DFT results

[r2SCAN] Mg2ZnN2 (space group I4/mmm): ν of the most intense IR absorption = 359 cm⁻¹, maximum IR mode intensity = 2124 km/mol per formula unit, summed intensity of all IR-active modes per unit volume = 65.95 km/mol per Å³, ratio of strongest-line to total infrared intensity (I_max/I_tot) = 54 %, frequency of the highest optical mode at q = 0 neglecting LO–TO splitting = 738 cm⁻¹
[r2SCAN] KNa2Li(SO4)2 (space group P-3): ν of the most intense IR absorption = 1096 cm⁻¹, maximum IR mode intensity = 2855 km/mol per formula unit, summed intensity of all IR-active modes per unit volume = 38.71 km/mol per Å³, ratio of strongest-line to total infrared intensity (I_max/I_tot) = 44 %, frequency of the highest optical mode at q = 0 neglecting LO–TO splitting = 1214 cm⁻¹
[r²SCAN+D4] PtCOCl₂ (space group #2): ν of the most intense IR absorption = 2146 cm⁻¹, maximum IR mode intensity = 1090 km/mol per formula unit, summed intensity of all IR-active modes per unit volume = 11.91 km/mol per Å³, frequency of the highest optical mode at q = 0 neglecting LO–TO splitting = 2168 cm⁻¹
[PBEsol] Na₅Ir₂(HF₂)F₁₀ (space group #5): ν of the most intense IR absorption = 1199 cm⁻¹, maximum IR mode intensity = 3611 km/mol per formula unit, summed intensity of all IR-active modes per unit volume = 35.90 km/mol per Å³, ratio of strongest-line to total infrared intensity (I_max/I_tot) = 38 %, frequency of the highest optical mode at q = 0 neglecting LO–TO splitting = 1445 cm⁻¹
[r²SCAN+rVV10] vacancy-ordered double perovskite Cs₂TeBr₆: ν of the most intense IR absorption = 190 cm⁻¹, maximum IR mode intensity = 889 km/mol per formula unit, summed intensity of all IR-active modes per unit volume = 3.11 km/mol per Å³, ratio of strongest-line to total infrared intensity (I_max/I_tot) = 89 %, frequency of the highest optical mode at q = 0 neglecting LO–TO splitting = 190 cm⁻¹